Computed values

We ran PET-OMat-S (machine-learned potential) on Sn₂CuCo (#164) and found that its cell volume V (Z = 1) is 72.39 Å³.

When CuAgSc2S3Te (Cm) is calculated with MACE-MPA-0+D3(BJ) (machine-learned potential), the cell volume V (Z = 2) is 377.4 Å³.

We ran HSE06 hybrid DFT on CdZnFr₂As₂ (#187) and found that its unit cell volume is 207.0 Å³ and its number of formula units Z is 1.

We ran DFT (PBEsol) on AlCo₆Ta (#123) and found that its unit cell volume is 90.07 Å³, its number of formula units Z is 1 and its volume per atom is 11.26 Å³.

We ran MACE-MPA-0 (machine-learned potential) on Sn₄Co (#68) and found that its volume of the unit cell (20 atoms) is 452.5 Å³.

We ran r2SCAN meta-GGA on FeSe (#194) (remark: doubtful: it relaxed to a cell whose proportions differ from the given one's by over 8%) and found that its volume of the conventional unit cell (4 atoms) is 72.90 Å³ and its volume per atom is 18.22 Å³.

When AgNpO₅Se (#2) is calculated with r²SCAN+U, the unit cell volume is 476.5 Å³, the number of formula units Z is 4 and the volume per atom is 14.89 Å³.

When MoCr₂N₃ (#164) is calculated with SevenNet-0 (machine-learned potential), the unit-cell volume (Z = 1) is 54.68 Å³.

When NbSbO₅ (#9) is calculated with HSE06 hybrid DFT, the conventional cell volume (Z = 4) is 329.0 Å³ and the volume per atom is 11.75 Å³.

We ran r2SCAN meta-GGA on Li₂GeSe₃ (#44) and found that its cell volume V is 283.0 Å³ and its number of atoms in the cell is 12.

When AlCd₂CuTe₄ (#121) is calculated with HSE06 hybrid DFT, the cell volume is 501.4 Å³ and the number of atoms in the cell is 16.

We ran SevenNet-l3i5 (machine-learned potential) on Ag₂AuPdSc₂ (#38) and found that its unit cell volume (Z = 2) is 222.5 Å³.

When MoTa₂N₃ (#174) is calculated with DFT (PBE), the conventional cell volume is 68.24 Å³, the number of formula units Z is 1 and the volume per atom is 11.37 Å³.

We ran HSE06 hybrid DFT on ZrCdCs₂O₄ (#82) and found that its conventional cell volume (16 atoms) is 353.9 Å³.

We ran DFT (PBEsol) on Ir₄Co₄RhHf₃ (#10) and found that its volume of the conventional unit cell (Z = 1) is 166.5 Å³.

When Ni₃CdCs₄F₁₂ (#166) is calculated with r2SCAN meta-GGA, the unit cell volume (hexagonal axes) is 998.7 Å³, the number of atoms in the cell is 60 and the volume per atom is 16.64 Å³.

We ran r2SCAN meta-GGA on V3O7 (I4/mmm) and found that its unit cell volume is 694.8 Å³, its number of atoms in the cell is 60 and its volume per atom is 11.58 Å³.

When Sn₃AlZn₄SrBa (#24) is calculated with PET-MAD-S 1.6 (machine-learned potential), the cell volume (40 atoms) is 955.8 Å³.

When VMoCr₂N₄ (#187) is calculated with r²SCAN+rVV10, the cell volume (Z = 1) is 69.09 Å³.

When Mo₄SSe₃Te₄ (#8) is calculated with r²SCAN+rVV10, the unit cell volume is 551.5 Å³ and the number of formula units Z is 2.

When MoVO₅ (#85) is calculated with revPBE, the volume of the conventional unit cell (14 atoms) is 249.1 Å³.

We ran r2SCAN meta-GGA on FeMn₅As₂Se₂ (#99) and found that its cell volume V is 188.0 Å³ and its number of atoms in the cell is 10.

We ran r2SCAN meta-GGA on In₄Sr₃BaN₄ (#107) and found that its cell volume is 519.7 Å³ and its number of formula units Z is 2.

We ran r²SCAN+rVV10 on Pt₂YGe₂ (#139) and found that its unit cell volume is 183.3 Å³ and its number of atoms in the cell is 10.

When Cu₃Dy₂CsS₅ (#63) is calculated with r2SCAN meta-GGA, the unit cell volume is 930.2 Å³ and the number of atoms in the cell is 44.

When AgC₃O₃N₂H₃S (#14) is calculated with r²SCAN+D4, the unit cell volume is 558.5 Å³ and the number of formula units Z is 4.

We ran HSE06 hybrid DFT on AlB2-type YB₂ and found that its unit-cell volume is 36.00 Å³ and its number of formula units Z is 1.

When V₂Nb₃ (#69) is calculated with PET-MAD-S 1.6 (machine-learned potential), the conventional cell volume is 327.7 Å³ and the number of atoms in the cell is 20.

We ran DFT (PBEsol) on Ni₃Sr₄P (#25) and found that its unit cell volume (8 atoms) is 198.1 Å³.

When SnTiO₄ (#30) is calculated with PET-OMAD-S (machine-learned potential), the conventional cell volume (12 atoms) is 133.1 Å³ and the volume per atom is 11.09 Å³.

We ran r2SCAN meta-GGA on InRhRuSc (#216) and found that its volume of the unit cell (Z = 4) is 261.9 Å³ and its volume per atom is 16.37 Å³.

When InHg₂AgS₄ (#8) is calculated with r2SCAN meta-GGA, the unit cell volume is 405.9 Å³ and the number of atoms in the cell is 16.